First-principles data

## RuCoNi2Si8 in P2/m
r²SCAN results
conventional cell volume: 159.3 Å³
number of formula units Z: 1
volume per atom: 13.27 Å³

## SrTaSbO6 in P-31c
r²SCAN results
conventional cell volume (18 atoms): 261.5 Å³
volume per atom: 14.53 Å³

## Pd₂Au₂Al in I4/mmm, #139
PET-OMAD-S (machine-learned potential) results
unit cell volume: 152.2 Å³
number of formula units Z: 2
volume per atom: 15.22 Å³

## CaAs2S4 in R-3m
rev-vdW-DF2 results
cell volume (hexagonal axes, 21 atoms): 444.5 Å³

## Sn6MgZnO8 in P1
PBEsol results
volume of the unit cell: 273.4 Å³
number of formula units Z: 1

## BaTiAs2 in P63/mmc
WC results
volume of the conventional unit cell (8 atoms): 190.7 Å³

## Ta₅Hg in P4/mmm, #123
r²SCAN results
cell volume V: 111.2 Å³
number of formula units Z: 1
volume per atom: 18.54 Å³

## chalcopyrite cadmium tin diarsenide
HSE06 results
unit-cell volume (16 atoms): 454.1 Å³

## Fe₃Ir₅ in Cmmm, #65
r²SCAN results
unit cell volume: 217.3 Å³
number of atoms in the cell: 16

## La7Ir3 in P63mc
r²SCAN results
cell volume: 591.0 Å³
number of formula units Z: 2

## InSbO2F4 in P21/c
r2SCAN+rVV10 results
unit cell volume (Z = 2): 203.4 Å³

## L12 LaPd₃
PBEsol results
volume of the unit cell: 71.52 Å³
number of formula units Z: 1

## A15 Nb3Al in Pm-3n
PET-OMat-S (machine-learned potential) results
unit cell volume: 141.7 Å³
number of atoms in the cell: 8

## copper scandium oxide in P4/mmm, #123
PBE results
unit cell volume (Z = 1): 42.80 Å³

## ordered Mg₀.₅Zn₀.₅O in P4̄m2, #115
PBEsol results
volume of the unit cell (8 atoms): 94.97 Å³

## Zr₄AgAl₃ in Pmmm, #47
HSE06 results
unit cell volume (8 atoms): 155.4 Å³

## ScGa₃Al₂P₆ in C222, #21
r²SCAN results
volume of the unit cell: 511.5 Å³
number of atoms in the cell: 24
volume per atom: 21.31 Å³

## CsCl-type CaTl in Pm-3m
LDA results
unit cell volume (Z = 1): 52.95 Å³
volume per atom: 26.47 Å³

## fluorite-type cobalt disilicide
SCAN results
cell volume (12 atoms): 148.9 Å³
volume per atom: 12.41 Å³

## carbon dioxide in Pnma, #62
HSE06+D3 results
volume of the conventional unit cell: 183.7 Å³
number of atoms in the cell: 12
volume per atom: 15.31 Å³

## MnZnSn2O6 in R3
rigid-ion Morse (force field) results
unit cell volume (hexagonal axes, Z = 3): 350.2 Å³

## Fe₄Pt₃Ni in C2/m, #12
r²SCAN results
cell volume V (Z = 2): 212.6 Å³

## Nb₂Mo₃ in R3̄m, #166
MS1 results
unit cell volume (hexagonal axes): 245.9 Å³
number of formula units Z: 3

## VReS4 in Pmma
r2SCAN+rVV10 results
volume of the unit cell: 208.0 Å³
number of atoms in the cell: 12

## ordered In₀.₂₅Al₀.₇₅P₀.₂₅As₀.₇₅ in Pmm2, #25
r2SCAN+D3(BJ)-ATM results
cell volume V (8 atoms): 186.2 Å³

## Ti₂PtCuIn₂ in P6̄m2, #187
HSE06 results
unit-cell volume: 101.9 Å³
number of atoms in the cell: 6
volume per atom: 16.99 Å³

## ordered Ga₀.₈₇₅Al₀.₁₂₅Se₀.₆₂₅S₀.₃₇₅ in P3m1, #156
PET-OMat-S+D3(BJ) (machine-learned potential) results
cell volume V: 373.8 Å³
number of atoms in the cell: 16
volume per atom: 23.36 Å³

## Rb₃Cu₄Se₄ in C2/m, #12
PBE results
conventional cell volume (22 atoms): 579.3 Å³

## sodium monouranate in Fd3̄m, #227
r2SCANh results
volume of the conventional unit cell (56 atoms): 840.6 Å³

## LiCaCl3 in R3c
r2SCAN+rVV10 results
volume of the unit cell (hexagonal axes, Z = 6): 684.6 Å³

## Zn2PCl in P-6m2
LDA results
volume of the conventional unit cell: 76.20 Å³
number of formula units Z: 1
volume per atom: 19.05 Å³

## dicesium oxide in Fm3̄m, #225
r²SCAN results
unit-cell volume (12 atoms): 371.3 Å³
volume per atom: 30.94 Å³